Computed values

BaI$_{2}$Li$_{4}$Se$_{2}$ in P4/mmm by LAK → hole mass (harmonic mean over directions) 0.862 m_e
GaAl2BN4 in I-42m, +1.6% biaxial strain in the (100) plane, other dimensions held by revTPSS → hole mass (harmonic mean over directions) 0.549 m_e, energy relative to the unstrained cell 7.149 meV/atom, mean in-plane stress, positive in tension 7.742 GPa
aluminium arsenide, -0.5% [001] uniaxial strain by PBE+D3 (remark: doubtful) → hole mass (harmonic mean over directions) 0.236 m_e, energy relative to the unstrained cell 0.126 meV/atom, uniaxial stress, positive in tension -0.349 GPa
La$_{2}$LuO$_{6}$Y in P3m1, (0001)-plane biaxial strain: -1% by PBEsol (remark: doubtful) → hole mass (harmonic mean over directions) 3.958 m_e
SbScSe$_{2}$Te in R3m by r2SCAN → hole mass (harmonic mean over directions) 0.473 m_e
Li$_{2}$N$_{2}$Si in I4/mmm, using the Li$_{2}$CN$_{2}$ cell parameters by PBEsol → hole mass (harmonic mean over directions) 1.386 m_e
aluminium nitride, (0001)-plane biaxial strain: +2% by LDA → hole mass (harmonic mean over directions) 0.658 m_e, energy relative to the unstrained cell 11.31 meV/atom, mean in-plane stress, positive in tension 8.629 GPa
zinc diiodide in P4$_{2}$/nmc by rVV10 (remark: doubtful) → hole mass (harmonic mean over directions) 0.601 m_e
O$_{4}$Sn$_{3}$Zn in P4mm, at 0.5 GPa by rev-vdW-DF2 → hole mass (harmonic mean over directions) 0.936 m_e
rutile hafnium dioxide by PBEsol → hole mass (harmonic mean over directions) 1.936 m_e
AlCaHSi in P3m1, (0001)-plane biaxial strain: -1% by GLLB-SC → hole mass (harmonic mean over directions) 0.394 m_e
LuO$_{8}$V$_{2}$Y in I$\bar{4}$m2 by LDA (remark: doubtful) → hole mass (harmonic mean over directions) 5.313 m_e
AlN$_{3}$ScY in P3m1 by r2SCAN → hole mass (harmonic mean over directions) 0.441 m_e
Be$_{2}$CLi$_{2}$Se in P4mm by RPBE → hole mass (harmonic mean over directions) 0.694 m_e
SnGe3Se4 in Pm, +1.12% shear strain between [010] and [001] by LDA → hole mass (harmonic mean over directions) 0.351 m_e, energy relative to the unstrained cell 0.121 meV/atom, shear stress 0.152 GPa
vacancy-ordered double perovskite Cs2SnCl6 in Fm-3m, at 6 GPa by LDA (remark: doubtful) → hole mass (harmonic mean over directions) 1.009 m_e
magnesium germanium nitride in R$\bar{3}$m by PBEsol → hole mass (harmonic mean over directions) 0.693 m_e, shear modulus (Hill average) 152.7 GPa, Young's modulus (Hill average) 364.4 GPa, elastic constant C11 454.8 GPa, elastic constant C12 114.2 GPa
GaBAsSb in R3m by PBEsol+SOC → hole mass (harmonic mean over directions) 0.130 m_e
AlB2N2P in I-4m2, +1.2% biaxial strain in the (001) plane by PBE → hole mass (harmonic mean over directions) 0.406 m_e, energy relative to the unstrained cell 3.190 meV/atom, mean in-plane stress, positive in tension 4.643 GPa
ordered In$_{0.25}$Ga$_{0.75}$S in P3m1 by PBE+D3 → hole mass (harmonic mean over directions) 0.400 m_e
zinc-blende BP in F-43m, at 20 GPa by GFN1-xTB (tight binding) → hole mass (harmonic mean over directions) 0.245 m_e
ceria (cerium(IV) oxide) in Fm$\bar{3}$m, +1.5% biaxial strain parallel to (001), zero out-of-plane strain by r2SCAN (remark: doubtful) → hole mass (harmonic mean over directions) 1.454 m_e
InRbTe$_{2}$ in I4/mcm by LDA → hole mass (harmonic mean over directions) 0.677 m_e
zinc(II) oxide, (0001)-plane biaxial strain: +0.8% by GLLB-SC → hole mass (harmonic mean over directions) 0.707 m_e [experiment: unstrained ZnO (wurtzite, P63mc): hole mass = 0.59 m_e (single value)]